crystal; space group; system; method; minimum static SCPH frequency in the supercell at 300 K with a machine-learning interatomic potential [cm-1]; static frequency of the softest cell-doubling mode at 300 K (SCPH, machine-learned potential) [cm-1]; lattice anharmonicity σ for thermal plus zero-point displacements at 300 K by SCPH with a machine-learning force field; F_vib(300 K, SCPH, MLIP) [meV/atom]; minimum T with no imaginary phonon modes (SCPH + MLIP) [K]; lattice anharmonicity σ at 300 K (SCPH with a machine-learned force field, zero-point effects omitted)
CaPdBi2; P4/nmm; temperature: 300; PET-OMAD, anharmonic (SCPH), on a structure that the potential relaxed and DFT didn't; 19; 19; 0.30; -69.2; 0.0; 0.30